| formula | symmetry | theory | result |
|---|---|---|---|
| monoclinic LaCmAu₂ | #11 | r²SCAN | volume of the conventional unit cell 211.4 Å³; number of atoms in the cell 8; volume per atom 26.43 Å³ |
| monoclinic LiSbS | #11 | r²SCAN+rVV10 | volume of the conventional unit cell 137.8 Å³; number of atoms in the cell 6 |
| monoclinic Ti₆C₃S₂ | #12 | MACE-MPA-0 (machine-learned potential) | volume of the conventional unit cell 288.4 Å³; number of formula units Z 2; volume per atom 13.11 Å³ |
| ErNiAs | F-43m | PBEsol+U | volume of the conventional unit cell 213.0 Å³; number of atoms in the cell 12; volume per atom 17.75 Å³ |